DFT results

β-Ga₂O₃, aluminum-calcium pair (Al_Ga–Ca_Ga) by PBE0 => transition level above valence band (+1/0) 0.86 eV, transition level above valence band (0/-1) 1.20 eV
trigonal Ba₃CdTa₂O₉ (P3̄m1), barium antisite on the cadmium site by r2SCAN with HSE06 band edges => transition level above valence band (+2/0) 1.28 eV, transition level below conduction band (+2/0) 3.81 eV
CuAlCl4 (P-42c), Al on Cu's site by r2SCAN with HSE06 band edges (remark: further charges may be stable) => transition level above valence band (+2/+1) 1.69 eV, transition level below conduction band (+2/+1) 2.80 eV, transition level above valence band (+1/0) 1.72 eV, transition level below conduction band (+1/0) 2.78 eV
monoclinic GaAl₂As₃ (Cc), aluminum self-interstitial by HSE06 (remark: further charges may be stable) => transition level above valence band (+1/0) 2.04 eV, transition level below conduction band (+1/0) 0.04 eV
β-Si3N4 (P63/m), C on N's site next to P on Si's site by r2SCAN => transition level above valence band (+2/+1) -0.47 eV, transition level above valence band (+1/0) 0.49 eV, transition level above valence band (0/-2) 4.12 eV
amorphous Zr2Al2O7, Si on O's site, mean over sites by HSE06 (remark: this method failed its lab check; a learned potential made the glass) => transition level above valence band (-1/-2) 4.42 eV, transition level below conduction band (-1/-2) 0.85 eV, transition level above valence band (+2/0) 3.95 eV, transition level below conduction band (+2/0) 1.32 eV, transition level above valence band (0/-2) 4.50 eV, transition level below conduction band (0/-2) 0.78 eV
rhombohedral CaBi₂HfO₆ (R3), nitrogen dopant on an oxygen site, site 9b at 0.01 0.42 0.78 by HSE06 => transition level above valence band (+3/+2) 0.70 eV, transition level below conduction band (+3/+2) 3.58 eV
monoclinic CdSiAsP (Cc), cadmium vacancy by HSE06 (remark: further charges may be stable) => transition level above valence band (+3/+2) 0.05 eV, transition level below conduction band (+3/+2) 1.77 eV, transition level above valence band (+2/-1) 0.11 eV, transition level below conduction band (+2/-1) 1.71 eV, transition level above valence band (-1/-2) 0.40 eV, transition level below conduction band (-1/-2) 1.42 eV
triclinic ZnIn₂Te₃Se (P1), magnesium dopant on an indium site, site 1a at 0.48 0.52 1.0 by r2SCAN+rVV10 with HSE06 band edges => transition level above valence band (0/-1) 0.04 eV, transition level below conduction band (0/-1) 1.60 eV
LiNbCl6 (R-3), W on Nb's site by HSE06 (remark: further charges may be stable; The perfect crystal gains by a distortion that a defect or a carrier set off in another calculation, so it is probably unstable at 0 K, and these numbers are for the undistorted form) => transition level above valence band (+1/0) 1.92 eV, transition level below conduction band (+1/0) 1.21 eV, transition level above valence band (0/-1) 2.91 eV, transition level below conduction band (0/-1) 0.22 eV
monoclinic HfO2 (P21/c), Al on Hf's site by r2SCAN with HSE06 band edges => transition level above valence band (0/-1) 1.16 eV, transition level below conduction band (0/-1) 4.53 eV
monoclinic AgInW₂O₈ (P2/c), oxygen vacancy, site 4g at 0.15 0.13 0.62 by r2SCAN with HSE06 band edges => transition level above valence band (+2/+1) 1.93 eV, transition level below conduction band (+2/+1) 1.59 eV, transition level above valence band (+1/0) 2.53 eV, transition level below conduction band (+1/0) 0.99 eV, transition level above valence band (0/-1) 2.76 eV, transition level below conduction band (0/-1) 0.76 eV
hexagonal La2O3 (P-3m1), N on O's site next to Si on La's site by HSE06 (remark: N_O–Si_La(+6) may not be converged; N_O–Si_La(+5) may not be converged) => transition level above valence band (+6/+5) 1.28 eV, transition level below conduction band (+6/+5) 4.03 eV
BiF5 (I4/m), Sn on Bi's site by r2SCAN+rVV10 with HSE06 band edges => transition level above valence band (0/-1) 2.81 eV, transition level below conduction band (0/-1) 1.31 eV
cubic SiAs₄Se₈ (F4̄3m), silicon self-interstitial by r2SCAN+rVV10 with HSE06 band edges (remark: further charges may be stable) => transition level above valence band (+4/+2) 0.42 eV, transition level below conduction band (+4/+2) 0.61 eV, transition level above valence band (+2/+1) 1.01 eV, transition level below conduction band (+2/+1) 0.02 eV, transition level above valence band (+1/0) 1.03 eV, transition level below conduction band (+1/0) 0.00 eV
glassy Hf₁₂.₅Al₂₅O₆₂.₅, chromium dopant on an aluminum site, mean over sites by HSE06 (remark: this method failed its lab check; a learned potential made the glass) => transition level above valence band (0/-1) 3.89 eV, transition level below conduction band (0/-1) 1.84 eV